- wurtzite GaAs [P63mc]: PBEsol+D3(BJ) CBM effective mass 0.04 mₑ; vs measured: GaAs (zincblende, F-43m): electron mass = 0.066 m_e (300 K)
- HfZr3CN3 [Pm-3m]: PET-OMAD-S (machine-learned potential) (remark: without LO-TO splitting) highest phonon wavenumber at q = 0 (without LO–TO splitting) 560 cm^-1
- hexagonal Pb₃La₅I [P6₃/mcm, No. 193]: DFT-r2SCAN (remark: metallic, and in good metals electrons carry most of the heat) ratio of bulk modulus to shear modulus 1.73, longitudinal speed of sound 3.34 km s⁻¹, vt 1.91 km s⁻¹, Debye-averaged speed of sound 2.12 km s⁻¹, Debye temperature θD 196 K, minimum lattice thermal conductivity 0.38 W/(m·K)
- tetragonal HfSr₂GeO₆(001) slab [P4/mmm, No. 123], HfO₂-terminated, with SrO beneath, from the bulk band edges: DFT-HSE06 valence band maximum below the vacuum level 6.0 eV
- non-crystalline Al₀.₆₂Si₀.₃Ba₀.₀₈OxNy (N/(N+O) = 0.34): r²SCAN+rVV10 (remark: a learned potential made the glass) mass density (ρ) 3.283 g/cm³, E 140 GPa, mean coordination of the cations 4.54, average bond length 1.957 angstrom, energy of formation ΔEf -2.47 eV atom⁻¹
- tetragonal InIr₄Y₂Si₃ [P4̄m2, No. 115]: DFT-r2SCAN indium 5p occupation number per atom 2.1, mean energy of the filled indium 5p states measured from the Fermi level -4.20 eV, silicon 3p occupation number per atom 2.8, mean energy of the filled silicon 3p states measured from the Fermi level -4.27 eV
- triclinic Rb₂U₃O₂₀I₄ [P1̄, No. 2]: DFT-HSE06 computed electronic band gap 4.0 eV
- triclinic Pu₂PaO₈ [P1, No. 1]: DFT-r2SCAN convex hull distance ΔE_hull 110 meV per atom, cohesive energy 6.31 eV atom⁻¹, calculated density 7.94 g/cm³, formation energy per atom including spin-orbit coupling -3.138 eV atom⁻¹